| formula | space group | theory | result |
|---|---|---|---|
| Li4GdUO6 | #5 | r2SCAN+U shifted to the HSE06 gap | refractive index extrapolated to infinite wavelength 1.92; high-frequency dielectric constant ε∞ 3.69; real refractive index (589 nm) 1.96; optical birefringence (λ → ∞) 0.104; optical birefringence at 589 nm 0.113; V-number 35 |
| Zr2(PO4)2(SeO4) | Cc | r2SCAN shifted to the HSE06 gap | refractive index extrapolated to infinite wavelength 1.66; high-frequency dielectric constant ε∞ 2.75; real refractive index (589 nm) 1.68; optical birefringence (λ → ∞) 0.019; optical birefringence at 589 nm 0.021; V-number 44 |
| C12H8N2NaO8P | #2 | r2SCAN+rVV10 shifted to the HSE06 gap | refractive index extrapolated to infinite wavelength 1.84; high-frequency dielectric constant ε∞ 3.40; real refractive index (589 nm) 1.94; optical birefringence (λ → ∞) 0.603; optical birefringence at 589 nm 0.772; lowest photon energy with direct absorption coefficient α_dir ≥ 1 μm⁻¹ 3.54 eV |
| CsTiBr4 | #15 | r2SCAN+U+rVV10 shifted to the HSE06 gap | refractive index extrapolated to infinite wavelength 1.82; high-frequency dielectric constant ε∞ 3.33; real refractive index (589 nm) 1.89; optical birefringence (λ → ∞) 0.137; optical birefringence at 589 nm 0.184; V-number 16 |
| Ca6Se5 | #12 | r2SCAN+rVV10 shifted to the HSE06 gap | refractive index extrapolated to infinite wavelength 2.58; high-frequency dielectric constant ε∞ 6.65; real refractive index (589 nm) 2.37; optical birefringence (λ → ∞) 0.016; optical birefringence at 589 nm 0.513; lowest photon energy with direct absorption coefficient α_dir ≥ 1 μm⁻¹ 1.12 eV |
| Ni-lizardite (1:1 nickel phyllosilicate) | - | r2SCAN+U+rVV10 shifted to the HSE06 gap | refractive index extrapolated to infinite wavelength 1.67; high-frequency dielectric constant ε∞ 2.78; real refractive index (589 nm) 1.68; optical birefringence (λ → ∞) 0.014; optical birefringence at 589 nm 0.013; V-number 58 |
| CuMgScSe3 | #11 | r2SCAN shifted to the HSE06 gap | refractive index extrapolated to infinite wavelength 2.82; high-frequency dielectric constant ε∞ 7.95; real refractive index (589 nm) 3.20; optical birefringence (λ → ∞) 0.113; optical birefringence at 589 nm 0.223; lowest photon energy with direct absorption coefficient α_dir ≥ 1 μm⁻¹ 2.27 eV |
| ScPuBr5 | #11 | r2SCAN+rVV10 shifted to the HSE06 gap | refractive index extrapolated to infinite wavelength 3.53; high-frequency dielectric constant ε∞ 12.5; real refractive index (589 nm) 1.85; optical birefringence (λ → ∞) 2.308; optical birefringence at 589 nm 0.616; lowest photon energy with direct absorption coefficient α_dir ≥ 1 μm⁻¹ 0.41 eV |
| Ce3CuSnS7 | #173 | r2SCAN shifted to the HSE06 gap | refractive index extrapolated to infinite wavelength 2.42; high-frequency dielectric constant ε∞ 5.85; real refractive index (589 nm) 2.53; optical birefringence (λ → ∞) 0.057; optical birefringence at 589 nm 0.063; V-number 15 |
| NaHg2MnCl8 | #2 | r2SCAN+U+rVV10 shifted to the HSE06 gap | refractive index extrapolated to infinite wavelength 1.97; high-frequency dielectric constant ε∞ 3.89; real refractive index (589 nm) 2.14; optical birefringence (λ → ∞) 0.209; optical birefringence at 589 nm 0.272; lowest photon energy with direct absorption coefficient α_dir ≥ 1 μm⁻¹ 2.15 eV |
| K2CuBr5 | #107 | r2SCAN+rVV10 shifted to the HSE06 gap | refractive index extrapolated to infinite wavelength 3.44; high-frequency dielectric constant ε∞ 11.8; optical birefringence (λ → ∞) 1.815; optical birefringence at 589 nm 0.909; lowest photon energy with direct absorption coefficient α_dir ≥ 1 μm⁻¹ 0.81 eV |
| BaMg2(PO4)2 | #148 | r2SCAN shifted to the HSE06 gap | refractive index extrapolated to infinite wavelength 1.65; high-frequency dielectric constant ε∞ 2.71; real refractive index (589 nm) 1.66; optical birefringence (λ → ∞) 0.002; optical birefringence at 589 nm 0.002; V-number 81 |